DFT results

rVV10 predicts that VCl2 (space group C2/m) has a magnetic moment per formula unit of 0.00 μB.